r²SCAN+U gives bismuth iron oxide (Bi$_{5}$Fe$_{2}$O$_{12}$) (C2/m) a m$_{net}$ per magnetic atom (spins free to rotate) of 4.50 μB.